| compound | space group | system | theory | κ_ph ∥ c (300 K, BTE, r2SCAN) [W m-1 K-1] |
|---|---|---|---|---|
| LaNb7O19 | P1 | temperature: 300 | r2SCAN | 2.15 |